Simulation summary

| crystal | symmetry | method | result |
|---|---|---|---|
| Cu2O3 | Ia-3, cubic | r2SCAN | conventional cell volume 780.0 Å³; number of atoms in the cell 80 |
| SnPbSi4Ge6 | C222, orthorhombic | PBE | volume of the unit cell 596.4 Å³; number of atoms in the cell 24; volume per atom 24.85 Å³ |